Computed values

r2SCAN predicts that MnIr7 (I4/mmm, #139) has a volume of the unit cell (16 atoms) of 225.6 Å³ and a volume per atom of 14.10 Å³.
r2SCAN predicts that CuCd2InSe4 (Cm, #8) has a volume of the unit cell (Z = 2) of 426.8 Å³.
r2SCAN+rVV10 predicts that Ge3Se2S (Amm2, #38) has a volume of the unit cell (12 atoms) of 276.3 Å³.
PBE gives LaAlO3 (Imma, #74) a volume of the unit cell (20 atoms) of 222.9 Å³.
r2SCAN predicts that ZnMoN2 (P3m1, #156) has a volume of the unit cell of 81.52 Å³ and a number of atoms in the cell of 8.
HSE06 predicts that Ag2ScGe (P4/mmm, #123) has a volume of the unit cell of 74.21 Å³ and a number of atoms in the cell of 4.
r2SCAN predicts that CeGaSbO6 (P312) has a volume of the unit cell of 112.6 Å³ and a number of atoms in the cell of 9.
MEAM (force field) gives Fe2CoNi2 (R-3m, #166) a volume of the unit cell (hexagonal axes) of 170.2 Å³, a number of atoms in the cell of 15 and a volume per atom of 11.35 Å³.
HSE06 gives AsP7 (Pm, #6) a volume of the unit cell (Z = 1) of 170.7 Å³.
optB88-vdW gives Ti2CoPd (P4/mmm, #123) a volume of the unit cell (Z = 1) of 56.89 Å³.
r2SCAN+rVV10 gives Pb3V2O8 (C2/c) a volume of the unit cell of 778.4 Å³ and a number of atoms in the cell of 52.
PBEsol predicts that NaP3 (I4/mcm) has a volume of the unit cell (Z = 4) of 373.2 Å³.
PET-OMAD-S (machine-learned potential) gives SnPb3Te4 (Pm-3m, #221) a volume of the unit cell (8 atoms) of 263.0 Å³ and a volume per atom of 32.88 Å³.
PBEsol gives Al2BN2P (P3m1, #156) a volume of the unit cell of 134.3 Å³ and a number of formula units Z of 2.
PBE predicts that In3Ga3As5Sb (Cm, #8) has a volume of the unit cell of 662.3 Å³ and a number of atoms in the cell of 24.
PET-OMat-S (machine-learned potential) gives L12 Fe3Ga (Pm-3m, #221) a volume of the unit cell of 48.83 Å³ and a number of atoms in the cell of 4.
r2SCAN predicts that orthorhombic BaBr2 (Pnma) has a volume of the unit cell of 414.8 Å³ and a number of formula units Z of 4.
PET-OMat-S (machine-learned potential) gives Cd2AsCl (P3m1, #156) a volume of the unit cell of 124.9 Å³ and a number of formula units Z of 1.
PBE predicts that LaNbO4 (P-4m2, #115) has a volume of the unit cell of 76.89 Å³ and a number of formula units Z of 1.
r2SCAN gives Ti6ZnSb2 (P-62m) a volume of the unit cell of 161.5 Å³, a number of formula units Z of 1 and a volume per atom of 17.95 Å³.
r2SCAN predicts that YZr3N4 (R-3m) has a volume of the unit cell (hexagonal axes) of 302.2 Å³ and a number of atoms in the cell of 24.
PET-OMat-S (machine-learned potential) predicts that BaCd2Sb (P4mm, #99) has a volume of the unit cell of 137.0 Å³ and a number of atoms in the cell of 4.
PBE gives TaAs (Fm-3m, #225) a volume of the unit cell (Z = 4) of 146.4 Å³ and a volume per atom of 18.29 Å³.
r2SCAN+rVV10 gives Bi6SeO12 (R-3) a volume of the unit cell (hexagonal axes, Z = 3) of 846.4 Å³.